crystal & space group & system & functional & result \\
\hline
TlPm(SO4)2 & C2/m & - & r2SCAN meta-GGA & electron density of states mass 0.90 m_e; effective density of conduction states at 300 K 2.1e+19 per cm³; distance to the next conduction band 0.10 eV; hole mass 3.5 m_e; hole density of states mass 5.5 m_e; effective density of valence states at 300 K 3.3e+20 per cm³ \\
intermetallic Nb$_{2}$Ru & P$\bar{3}$m1 & - & r2SCAN meta-GGA & lowest optical phonon at the zone centre (negative if imaginary) 171.2 cm⁻¹ \\
In$_{4}$N$_{3}$As & Pmm2 & $\mathrm{Ge_{In}}$ (next to 2 N), 1-in-16 replacement & r2SCAN meta-GGA & substitution energy 0.5 eV \\
C$_{7}$H$_{9}$NOS & P2$_{1}$/c & - & r2SCAN+rVV10 & electron density of states mass 4.3 m_e; effective density of conduction states at 300 K 2.2e+20 per cm³; distance to the next conduction band 0.00 eV; hole mass 9.5 m_e; hole density of states mass 14 m_e; effective density of valence states at 300 K 1.3e+21 per cm³ \\